Simulation summary

Mg2Rh4PdB2As (space group P4/mbm) | PBEsol, quasi-harmonic to first order, at constant pressure, with the electrons' part, if any | heat capacity at constant pressure at 300 K by PBEsol 229 J/(mol K)